Simulation summary

[r²SCAN] ScMn2B4 (Immm): electronic density of states at the Fermi level N(E_F) = 0.28 per eV per atom
[r²SCAN] Ni15PdAl4 (P4/mmm): electronic density of states at the Fermi level N(E_F) = 0.63 per eV per atom
[r²SCAN] CaNi2As2 (I4/mmm): electronic density of states at the Fermi level N(E_F) = 0.46 per eV per atom
[r²SCAN] Cr2Co3Ir3 (P-6m2): electronic density of states at the Fermi level N(E_F) = 0.67 per eV per atom
[r²SCAN] SrLaPd5Ge2 (P4/mmm): electronic density of states at the Fermi level N(E_F) = 0.61 per eV per atom
[r²SCAN] Sc3Ga2Al (P4/mmm): electronic density of states at the Fermi level N(E_F) = 0.41 per eV per atom
[r²SCAN+rVV10] SrAuSb (P63/mmc): electronic density of states at the Fermi level N(E_F) = 0.028 per eV per atom
[r²SCAN] Ti4InBiN2 (P-6m2): electronic density of states at the Fermi level N(E_F) = 0.61 per eV per atom
[r²SCAN] LaMg2Au2Zn2 (R-3m): electronic density of states at the Fermi level N(E_F) = 0.66 per eV per atom
[r²SCAN] SrNi4SbAs2 (P4/mmm): electronic density of states at the Fermi level N(E_F) = 0.70 per eV per atom
[r²SCAN] HfZrPd2Au2In2 (P-4m2): electronic density of states at the Fermi level N(E_F) = 0.40 per eV per atom
[r²SCAN] V-phase Sc2AlSi2: electronic density of states at the Fermi level N(E_F) = 0.31 per eV per atom
[r²SCAN] Co5Ni2Pt (Pmmn): electronic density of states at the Fermi level N(E_F) = 0.65 per eV per atom
[r²SCAN] ScZr3Zn6 (P21/m): electronic density of states at the Fermi level N(E_F) = 0.53 per eV per atom
[r²SCAN] MgAuZn (P63/mmc): electronic density of states at the Fermi level N(E_F) = 0.26 per eV per atom
[r²SCAN] Sc12Ni6Te (Im-3): electronic density of states at the Fermi level N(E_F) = 0.74 per eV per atom
[r²SCAN] Sc4Ni2ZnGa (R-3m): electronic density of states at the Fermi level N(E_F) = 0.63 per eV per atom
[r²SCAN] ZrCuAl (P-62m): electronic density of states at the Fermi level N(E_F) = 0.36 per eV per atom
[r²SCAN] Sr2MgIr3Sb4 (P-4m2): electronic density of states at the Fermi level N(E_F) = 0.47 per eV per atom
[r²SCAN] MgTiIrPt (F-43m): electronic density of states at the Fermi level N(E_F) = 0.64 per eV per atom
[r²SCAN] Sc2V4Al3C3 i-MAX phase: electronic density of states at the Fermi level N(E_F) = 0.61 per eV per atom
[r²SCAN+rVV10] Tl3Sc2VSe6 (C2/m): electronic density of states at the Fermi level N(E_F) = 0.10 per eV per atom
[r²SCAN+rVV10] NpSbTe4 (C2/m): electronic density of states at the Fermi level N(E_F) = 0.41 per eV per atom
[r²SCAN] SrPd9As2 (I41/amd): electronic density of states at the Fermi level N(E_F) = 0.45 per eV per atom
[r²SCAN] rutile-type osmium(IV) oxide: electronic density of states at the Fermi level N(E_F) = 0.35 per eV per atom
[r²SCAN] Zr4MoC5 (R-3m): electronic density of states at the Fermi level N(E_F) = 0.24 per eV per atom
[r²SCAN] TiCu4Zn5 (P4/mmm): electronic density of states at the Fermi level N(E_F) = 0.31 per eV per atom
[r²SCAN] ScNbSnC (P-6m2): electronic density of states at the Fermi level N(E_F) = 0.47 per eV per atom
[r²SCAN+rVV10] SrSn2Bi (P4/mmm): electronic density of states at the Fermi level N(E_F) = 0.63 per eV per atom
[r²SCAN] LaCu (Pm-3m): electronic density of states at the Fermi level N(E_F) = 0.68 per eV per atom
[r²SCAN] Sr2Pd3CuSi4 (P-4m2): electronic density of states at the Fermi level N(E_F) = 0.42 per eV per atom
[r²SCAN] Sr2InGeS5 (Cmc21): electronic density of states at the Fermi level N(E_F) = 0.060 per eV per atom